Sr2PtGa3 in P63/mmc by r2SCAN => reflectance at 450 nm 49 %, reflectance at 550 nm 46 %, reflectance at 633 nm 53 %, reflectance at 650 nm 54 %